DFT results

Calculations on columbite calcium metaniobate with DFT (PBEsol) yield a unit cell volume (36 atoms) of 447.5 Å³ and a volume per atom of 12.43 Å³. With r²SCAN+D4, we obtain for cubic LaTi2Al20 (#227) a unit cell volume (184 atoms) of 3113 Å³. With r2SCAN meta-GGA, we obtain for monoclinic In2Ga3N3As2 (#8) a unit cell volume of 336.8 Å³ and a number of formula units Z of 2. With r²SCAN+U, we obtain for trigonal Ba3FeTa2O9 (#164) a volume of the unit cell of 207.9 Å³, a number of atoms in the cell of 15 and a volume per atom of 13.86 Å³.